DFT results

alpha-silicon nitride, Ga-on-Si substitution, on the 6c site with fractional coordinates (0.09, 0.83, 0.29) by r2SCAN with HSE06 band edges (remark: further charges may be stable) → PL band width W(300 K) for electron capture by the 0 state 0.63 eV